Simulation summary

Ta3WVC5 in Imm2 by PBEsol → cell volume V (20 atoms) 208.9 Å³, volume per atom 10.45 Å³
SrRu2SiP in I4mm by PET-MAD-S 1.6 (machine-learned potential) → unit cell volume (Z = 2) 183.6 Å³